When monoclinic Nb2Sn3Ni3Li4O16 in Cm, no. 8 is calculated with r²SCAN+U, the sizes of spin moments (with spin-orbit coupling, Ni) is 1.67 μB.
When trigonal PaMnTlO6 in P312, no. 149 is calculated with r2SCAN meta-GGA, the sizes of spin moments (with spin-orbit coupling, Mn) is 2.53 μB.